DFT results

## copper tantalum selenide CuTaSe3 in Pnma
r2SCAN meta-GGA results
energy spacing of the two uppermost valence bands: 0.00 eV

## C8H16N6S2 in C2/c
r²SCAN+rVV10 results
energy spacing of the two uppermost valence bands: 0.00 eV

## Sr2LaTaO6 in C2/m
r2SCAN meta-GGA results
energy spacing of the two uppermost valence bands: 0.04 eV

## gallium hafnium chloride Ga2HfCl6 in P-31m
r²SCAN+rVV10 results
energy spacing of the two uppermost valence bands: 0.74 eV

## CsBiGeS4 in P2_1/c
r²SCAN+rVV10 results
energy spacing of the two uppermost valence bands: 0.00 eV

## rubidium sodium vanadium selenide Rb2NaVSe4 in Fddd
r²SCAN+rVV10 results
energy spacing of the two uppermost valence bands: 0.00 eV

## ZnBeI4 in I222
r²SCAN+rVV10 results
energy spacing of the two uppermost valence bands: 0.00 eV

## CsHS3 in P2_1
r²SCAN+rVV10 results
energy spacing of the two uppermost valence bands: 0.00 eV

## LiSeH·H2O in C2/m
r²SCAN+rVV10 results
energy spacing of the two uppermost valence bands: 0.15 eV

## K2O2 in Cmce
r2SCAN meta-GGA results
energy spacing of the two uppermost valence bands: 0.00 eV

## SrCaBiSbO6 in P222
r2SCAN meta-GGA results
energy spacing of the two uppermost valence bands: 0.01 eV

## Sr2Zn(SeO3)3 in P-1
r2SCAN meta-GGA results
energy spacing of the two uppermost valence bands: 0.13 eV

## full-Heusler Fe2TiSi
r2SCAN meta-GGA results
energy spacing of the two uppermost valence bands: 0.00 eV

## C6H10O3 in P-1
r²SCAN+rVV10 results
energy spacing of the two uppermost valence bands: 0.64 eV

## cesium holmium sulfide CsHoS2 in R-3m
r²SCAN+rVV10 results
energy spacing of the two uppermost valence bands: 0.00 eV

## Na2Ga2Te3S in C2
r²SCAN+rVV10 results
energy spacing of the two uppermost valence bands: 0.45 eV

## RbKBeBr4 in P21/m
r²SCAN+rVV10 results
energy spacing of the two uppermost valence bands: 0.01 eV

## CsRbCd2Sb2 in P-3m1
r²SCAN+rVV10 results
energy spacing of the two uppermost valence bands: 0.00 eV

## Cs2Tl3InBr6 in C2/m
r²SCAN+rVV10 results
energy spacing of the two uppermost valence bands: 0.71 eV

## CaHg(SO4)2 in P-3m1
r2SCAN meta-GGA results
energy spacing of the two uppermost valence bands: 0.00 eV

## ABW-type CsZnPO4 in P2_1/c
r2SCAN meta-GGA results
energy spacing of the two uppermost valence bands: 0.00 eV

## NaCa2SbO in P4/mmm
r2SCAN meta-GGA results
energy spacing of the two uppermost valence bands: 0.00 eV

## KSbSeS in C2
r²SCAN+rVV10 results
energy spacing of the two uppermost valence bands: 0.46 eV

## Ca2NF in Fd-3m
r2SCAN meta-GGA results
energy spacing of the two uppermost valence bands: 0.00 eV